Formula & Space group & Functional & ΔE$_{ads}$ of undissociated N$_{2}$ at the RPBE level [eV] \\
\hline
cubic Be$_{2}$Fe (111) surface & Fd$\bar{3}$m, No. 227 & RPBE & -0.42 \\